First-principles data

GGA-PBEsol predicts that ScGeSb (space group P4/nmm) has a cell volume per atom of 20.8 Å³ per atom.